First-principles data

## V<sub>4</sub>W<sub>2</sub>Al<sub>3</sub> in P-1, no. 2
r2SCAN results
plasma frequency: 3.00 eV
√⟨v_F²⟩: 3.03 ×10⁵ m/s
ρ<sub>0</sub> × λ: 18.1 ×10⁻¹⁶ Ω m²
lowest Drude plasma frequency: 2.62 eV
plasma frequency along the direction where it is highest: 3.31 eV
product of bulk resistivity and mean free path (ρ<sub>0λ</sub>) along the optimal axis: 15.0 ×10⁻¹⁶ Ω m²

## MgPt<sub>3</sub>Zn<sub>2</sub> in Cmmm, no. 65
r2SCAN results
plasma frequency: 6.75 eV
√⟨v_F²⟩: 10.8 ×10⁵ m/s
ρ<sub>0</sub> × λ: 12.2 ×10⁻¹⁶ Ω m²
lowest Drude plasma frequency: 6.20 eV
plasma frequency along the direction where it is highest: 7.66 eV
product of bulk resistivity and mean free path (ρ<sub>0λ</sub>) along the optimal axis: 9.66 ×10⁻¹⁶ Ω m²

## Sr2La3Co4FeO15 in R3m
r2SCAN+U results
plasma frequency: 2.15 eV
√⟨v_F²⟩: 4.75 ×10⁵ m/s
ρ<sub>0</sub> × λ: 55.3 ×10⁻¹⁶ Ω m²
lowest Drude plasma frequency: 2.06 eV
plasma frequency along the direction where it is highest: 2.19 eV
product of bulk resistivity and mean free path (ρ<sub>0λ</sub>) along the optimal axis: 54.3 ×10⁻¹⁶ Ω m²

## La<sub>3</sub>Ni<sub>3</sub>Cu in Cmcm, no. 63
r2SCAN results
plasma frequency: 2.72 eV
√⟨v_F²⟩: 2.94 ×10⁵ m/s
ρ<sub>0</sub> × λ: 21.1 ×10⁻¹⁶ Ω m²
lowest Drude plasma frequency: 2.46 eV
plasma frequency along the direction where it is highest: 3.13 eV
product of bulk resistivity and mean free path (ρ<sub>0λ</sub>) along the optimal axis: 16.5 ×10⁻¹⁶ Ω m²

## LaTi<sub>2</sub>Al<sub>20</sub> in Fd-3m, no. 227
r2SCAN results
plasma frequency: 2.93 eV
√⟨v_F²⟩: 4.48 ×10⁵ m/s
ρ<sub>0</sub> × λ: 28.9 ×10⁻¹⁶ Ω m²

## Ca<sub>3</sub>Pd<sub>4</sub>In<sub>7</sub> in C2/m, no. 12
r2SCAN results
plasma frequency: 3.95 eV
√⟨v_F²⟩: 6.02 ×10⁵ m/s
ρ<sub>0</sub> × λ: 20.4 ×10⁻¹⁶ Ω m²
lowest Drude plasma frequency: 3.26 eV
plasma frequency along the direction where it is highest: 4.93 eV
product of bulk resistivity and mean free path (ρ<sub>0λ</sub>) along the optimal axis: 13.4 ×10⁻¹⁶ Ω m²

## LaIn<sub>7</sub> in Fm-3m, no. 225
r2SCAN results
plasma frequency: 5.97 eV
√⟨v_F²⟩: 8.38 ×10⁵ m/s
ρ<sub>0</sub> × λ: 12.8 ×10⁻¹⁶ Ω m²

## ordered RhSn<sub>0.75</sub>Ge<sub>0.25</sub> in Pm, no. 6
r2SCAN results
plasma frequency: 4.89 eV
√⟨v_F²⟩: 6.51 ×10⁵ m/s
ρ<sub>0</sub> × λ: 14.2 ×10⁻¹⁶ Ω m²
lowest Drude plasma frequency: 2.72 eV
plasma frequency along the direction where it is highest: 6.12 eV
product of bulk resistivity and mean free path (ρ<sub>0λ</sub>) along the optimal axis: 9.12 ×10⁻¹⁶ Ω m²

## La<sub>4</sub>ScMg<sub>3</sub> in P4/mmm, no. 123
r2SCAN results
plasma frequency: 2.72 eV
√⟨v_F²⟩: 2.88 ×10⁵ m/s
ρ<sub>0</sub> × λ: 21.3 ×10⁻¹⁶ Ω m²
lowest Drude plasma frequency: 1.83 eV
plasma frequency along the direction where it is highest: 3.07 eV
product of bulk resistivity and mean free path (ρ<sub>0λ</sub>) along the optimal axis: 16.9 ×10⁻¹⁶ Ω m²

## AgBiSn2Te4 in P2/m
r2SCAN+rVV10 results
plasma frequency: 1.94 eV
√⟨v_F²⟩: 5.71 ×10⁵ m/s
ρ<sub>0</sub> × λ: 80.4 ×10⁻¹⁶ Ω m²
lowest Drude plasma frequency: 1.39 eV
plasma frequency along the direction where it is highest: 2.30 eV
product of bulk resistivity and mean free path (ρ<sub>0λ</sub>) along the optimal axis: 62.8 ×10⁻¹⁶ Ω m²

## Ti<sub>8</sub>MnSn<sub>2</sub> in Immm, no. 71
r2SCAN results
plasma frequency: 1.80 eV
√⟨v_F²⟩: 1.92 ×10⁵ m/s
ρ<sub>0</sub> × λ: 32.3 ×10⁻¹⁶ Ω m²
lowest Drude plasma frequency: 1.47 eV
plasma frequency along the direction where it is highest: 2.29 eV
product of bulk resistivity and mean free path (ρ<sub>0λ</sub>) along the optimal axis: 22.0 ×10⁻¹⁶ Ω m²

## Mn<sub>3</sub>Fe<sub>5</sub> in Pmm2, no. 25
r2SCAN results
plasma frequency: 2.70 eV
√⟨v_F²⟩: 2.02 ×10⁵ m/s
ρ<sub>0</sub> × λ: 15.9 ×10⁻¹⁶ Ω m²
lowest Drude plasma frequency: 1.20 eV
plasma frequency along the direction where it is highest: 3.30 eV
product of bulk resistivity and mean free path (ρ<sub>0λ</sub>) along the optimal axis: 11.2 ×10⁻¹⁶ Ω m²

## Y<sub>2</sub>CoCuGe<sub>4</sub> in Amm2, no. 38
r2SCAN results
plasma frequency: 3.71 eV
√⟨v_F²⟩: 5.09 ×10⁵ m/s
ρ<sub>0</sub> × λ: 19.5 ×10⁻¹⁶ Ω m²
lowest Drude plasma frequency: 2.70 eV
plasma frequency along the direction where it is highest: 4.23 eV
product of bulk resistivity and mean free path (ρ<sub>0λ</sub>) along the optimal axis: 16.0 ×10⁻¹⁶ Ω m²

## Ca<sub>3</sub>LaSe<sub>4</sub> in I4/mmm, no. 139
r2SCAN+rVV10 results
plasma frequency: 3.25 eV
√⟨v_F²⟩: 6.56 ×10⁵ m/s
ρ<sub>0</sub> × λ: 30.8 ×10⁻¹⁶ Ω m²
lowest Drude plasma frequency: 2.91 eV
plasma frequency along the direction where it is highest: 3.41 eV
product of bulk resistivity and mean free path (ρ<sub>0λ</sub>) along the optimal axis: 28.1 ×10⁻¹⁶ Ω m²

## Ta<sub>6</sub>FeRu<sub>5</sub> in Immm, no. 71
r2SCAN results
plasma frequency: 3.29 eV
√⟨v_F²⟩: 2.96 ×10⁵ m/s
ρ<sub>0</sub> × λ: 15.0 ×10⁻¹⁶ Ω m²
lowest Drude plasma frequency: 2.48 eV
plasma frequency along the direction where it is highest: 3.70 eV
product of bulk resistivity and mean free path (ρ<sub>0λ</sub>) along the optimal axis: 11.8 ×10⁻¹⁶ Ω m²

## Fe3Pd3Pt2 in Pmmm
r2SCAN results
plasma frequency: 5.57 eV
√⟨v_F²⟩: 5.73 ×10⁵ m/s
ρ<sub>0</sub> × λ: 11.9 ×10⁻¹⁶ Ω m²
lowest Drude plasma frequency: 5.35 eV
plasma frequency along the direction where it is highest: 5.68 eV
product of bulk resistivity and mean free path (ρ<sub>0λ</sub>) along the optimal axis: 10.6 ×10⁻¹⁶ Ω m²

## ScRu<sub>4</sub>Ga<sub>3</sub> in Pmmm, no. 47
r2SCAN results
plasma frequency: 4.71 eV
√⟨v_F²⟩: 4.58 ×10⁵ m/s
ρ<sub>0</sub> × λ: 11.7 ×10⁻¹⁶ Ω m²
lowest Drude plasma frequency: 3.22 eV
plasma frequency along the direction where it is highest: 6.11 eV
product of bulk resistivity and mean free path (ρ<sub>0λ</sub>) along the optimal axis: 7.47 ×10⁻¹⁶ Ω m²

## RbTlSb in C2/m, no. 12
r2SCAN+rVV10 results
plasma frequency: 1.41 eV
√⟨v_F²⟩: 4.36 ×10⁵ m/s
ρ<sub>0</sub> × λ: 115 ×10⁻¹⁶ Ω m²
lowest Drude plasma frequency: 1.00 eV
plasma frequency along the direction where it is highest: 1.68 eV
product of bulk resistivity and mean free path (ρ<sub>0λ</sub>) along the optimal axis: 83.2 ×10⁻¹⁶ Ω m²

## Mn<sub>4</sub>Co<sub>5</sub>Zn in P4/mmm, no. 123
r2SCAN results
plasma frequency: 3.07 eV
√⟨v_F²⟩: 2.34 ×10⁵ m/s
ρ<sub>0</sub> × λ: 14.2 ×10⁻¹⁶ Ω m²
lowest Drude plasma frequency: 0.75 eV
plasma frequency along the direction where it is highest: 3.72 eV
product of bulk resistivity and mean free path (ρ<sub>0λ</sub>) along the optimal axis: 9.66 ×10⁻¹⁶ Ω m²

## Y<sub>2</sub>CuGa<sub>12</sub> in P4/nbm, no. 125
r2SCAN results
plasma frequency: 4.02 eV
√⟨v_F²⟩: 8.01 ×10⁵ m/s
ρ<sub>0</sub> × λ: 27.4 ×10⁻¹⁶ Ω m²
lowest Drude plasma frequency: 2.87 eV
plasma frequency along the direction where it is highest: 4.49 eV
product of bulk resistivity and mean free path (ρ<sub>0λ</sub>) along the optimal axis: 23.5 ×10⁻¹⁶ Ω m²

## CuSn in Pnma, no. 62
r2SCAN results
plasma frequency: 6.90 eV
√⟨v_F²⟩: 10.6 ×10⁵ m/s
ρ<sub>0</sub> × λ: 11.5 ×10⁻¹⁶ Ω m²
lowest Drude plasma frequency: 5.81 eV
plasma frequency along the direction where it is highest: 7.63 eV
product of bulk resistivity and mean free path (ρ<sub>0λ</sub>) along the optimal axis: 9.66 ×10⁻¹⁶ Ω m²

## MgAl<sub>5</sub> in Amm2, no. 38
r2SCAN results
plasma frequency: 9.83 eV
√⟨v_F²⟩: 12.9 ×10⁵ m/s
ρ<sub>0</sub> × λ: 6.95 ×10⁻¹⁶ Ω m²
lowest Drude plasma frequency: 9.36 eV
plasma frequency along the direction where it is highest: 10.43 eV
product of bulk resistivity and mean free path (ρ<sub>0λ</sub>) along the optimal axis: 6.29 ×10⁻¹⁶ Ω m²

## Zn<sub>7</sub>Al in P-6m2, no. 187
r2SCAN results
plasma frequency: 7.77 eV
√⟨v_F²⟩: 12.4 ×10⁵ m/s
ρ<sub>0</sub> × λ: 11.2 ×10⁻¹⁶ Ω m²
lowest Drude plasma frequency: 6.71 eV
plasma frequency along the direction where it is highest: 9.56 eV
product of bulk resistivity and mean free path (ρ<sub>0λ</sub>) along the optimal axis: 8.40 ×10⁻¹⁶ Ω m²

## Ta<sub>6</sub>O in C2/m, no. 12
r2SCAN results
plasma frequency: 4.14 eV
√⟨v_F²⟩: 4.53 ×10⁵ m/s
ρ<sub>0</sub> × λ: 14.1 ×10⁻¹⁶ Ω m²
lowest Drude plasma frequency: 3.10 eV
plasma frequency along the direction where it is highest: 4.91 eV
product of bulk resistivity and mean free path (ρ<sub>0λ</sub>) along the optimal axis: 10.1 ×10⁻¹⁶ Ω m²

## HfCrAl in Imma, no. 74
r2SCAN results
plasma frequency: 2.34 eV
√⟨v_F²⟩: 2.06 ×10⁵ m/s
ρ<sub>0</sub> × λ: 20.5 ×10⁻¹⁶ Ω m²
lowest Drude plasma frequency: 2.22 eV
plasma frequency along the direction where it is highest: 2.46 eV
product of bulk resistivity and mean free path (ρ<sub>0λ</sub>) along the optimal axis: 18.0 ×10⁻¹⁶ Ω m²

## V<sub>3</sub>Mn<sub>2</sub>Al<sub>3</sub> in Immm, no. 71
r2SCAN results
plasma frequency: 3.42 eV
√⟨v_F²⟩: 3.84 ×10⁵ m/s
ρ<sub>0</sub> × λ: 16.9 ×10⁻¹⁶ Ω m²
lowest Drude plasma frequency: 2.02 eV
plasma frequency along the direction where it is highest: 4.03 eV
product of bulk resistivity and mean free path (ρ<sub>0λ</sub>) along the optimal axis: 12.7 ×10⁻¹⁶ Ω m²

## LaCuAl4Ge2 in R-3m
r2SCAN results
plasma frequency: 3.33 eV
√⟨v_F²⟩: 6.83 ×10⁵ m/s
ρ<sub>0</sub> × λ: 31.0 ×10⁻¹⁶ Ω m²
lowest Drude plasma frequency: 2.06 eV
plasma frequency along the direction where it is highest: 3.81 eV
product of bulk resistivity and mean free path (ρ<sub>0λ</sub>) along the optimal axis: 23.8 ×10⁻¹⁶ Ω m²

## tantalum trialuminide in Pmmn, no. 59
r2SCAN results
plasma frequency: 0.78 eV
√⟨v_F²⟩: 2.79 ×10⁵ m/s
ρ<sub>0</sub> × λ: 261 ×10⁻¹⁶ Ω m²
lowest Drude plasma frequency: 0.59 eV
plasma frequency along the direction where it is highest: 0.99 eV
product of bulk resistivity and mean free path (ρ<sub>0λ</sub>) along the optimal axis: 166 ×10⁻¹⁶ Ω m²

## YIrZn<sub>11</sub> in C2/m, no. 12
r2SCAN results
plasma frequency: 4.28 eV
√⟨v_F²⟩: 5.72 ×10⁵ m/s
ρ<sub>0</sub> × λ: 16.8 ×10⁻¹⁶ Ω m²
lowest Drude plasma frequency: 3.65 eV
plasma frequency along the direction where it is highest: 4.88 eV
product of bulk resistivity and mean free path (ρ<sub>0λ</sub>) along the optimal axis: 14.0 ×10⁻¹⁶ Ω m²

## Sr<sub>3</sub>MgAu<sub>3</sub> in C2/m, no. 12
r2SCAN results
plasma frequency: 2.75 eV
√⟨v_F²⟩: 4.10 ×10⁵ m/s
ρ<sub>0</sub> × λ: 29.6 ×10⁻¹⁶ Ω m²
lowest Drude plasma frequency: 2.42 eV
plasma frequency along the direction where it is highest: 3.21 eV
product of bulk resistivity and mean free path (ρ<sub>0λ</sub>) along the optimal axis: 22.1 ×10⁻¹⁶ Ω m²

## Mg6AuSn in P4/mmm
r2SCAN results
plasma frequency: 6.44 eV
√⟨v_F²⟩: 9.86 ×10⁵ m/s
ρ<sub>0</sub> × λ: 12.4 ×10⁻¹⁶ Ω m²
lowest Drude plasma frequency: 6.38 eV
plasma frequency along the direction where it is highest: 6.56 eV
product of bulk resistivity and mean free path (ρ<sub>0λ</sub>) along the optimal axis: 12.0 ×10⁻¹⁶ Ω m²

## Hf<sub>2</sub>Ir<sub>5</sub>Pt in Pbam, no. 55
r2SCAN results
plasma frequency: 4.63 eV
√⟨v_F²⟩: 5.06 ×10⁵ m/s
ρ<sub>0</sub> × λ: 12.5 ×10⁻¹⁶ Ω m²
lowest Drude plasma frequency: 4.11 eV
plasma frequency along the direction where it is highest: 5.08 eV
product of bulk resistivity and mean free path (ρ<sub>0λ</sub>) along the optimal axis: 10.3 ×10⁻¹⁶ Ω m²